DFT results

| crystal | space group | theory | result |
|---|---|---|---|
| orthorhombic GaNb$_4$Te$_6$Se$_2$ | #44 | r2SCAN+rVV10 | mean Bader charge on gallium atoms 0.67 e; mean Bader charge on niobium atoms 1.22 e; mean Bader charge on tellurium atoms -0.64 e; mean Bader charge on selenium atoms -0.85 e |
| orthorhombic Ca$_3$IBr$_5$ | #65 | r2SCAN+rVV10 | mean Bader charge on calcium atoms 1.57 e; mean Bader charge on iodine atoms -0.75 e; mean Bader charge on bromine atoms -0.79 e |
| orthorhombic Sr$_2$Ir$_5$B$_4$ | #69 | r²SCAN | mean Bader charge on strontium atoms 1.40 e; mean Bader charge on iridium atoms -0.59 e; mean Bader charge on boron atoms 0.04 e |
| Y6Bi3As2Te | C2/m | r2SCAN+rVV10 | mean Bader charge on yttrium atoms 1.74 e; mean Bader charge on bismuth atoms -1.69 e; mean Bader charge on arsenic atoms -1.94 e; mean Bader charge on tellurium atoms -1.46 e |
| triclinic C$_3$H$_{12}$B$_5$NO$_{10}$ | #2 | r2SCAN+rVV10 | mean Bader charge on carbon atoms 0.05 e; mean Bader charge on hydrogen atoms 0.37 e; mean Bader charge on boron atoms 2.43 e; mean Bader charge on oxygen atoms -1.56 e; mean Bader charge on nitrogen atoms -1.16 e |
| monoclinic YBiFe$_6$(BO$_3$)$_8$ | #3 | r2SCAN+U | mean Bader charge on yttrium atoms 2.33 e; mean Bader charge on bismuth atoms 2.08 e; mean Bader charge on iron atoms 2.02 e; mean Bader charge on boron atoms 2.42 e; mean Bader charge on oxygen atoms -1.50 e |
| tetragonal Y$_{12}$ZrIn$_3$ | #123 | r²SCAN | mean Bader charge on yttrium atoms 0.75 e; mean Bader charge on zirconium atoms -2.21 e; mean Bader charge on indium atoms -2.28 e |
| tetragonal Ag$_6$TaVSe$_8$ | #115 | r2SCAN+rVV10 | mean Bader charge on silver atoms 0.28 e; mean Bader charge on tantalum atoms 1.73 e; mean Bader charge on vanadium atoms 1.40 e; mean Bader charge on selenium atoms -0.60 e |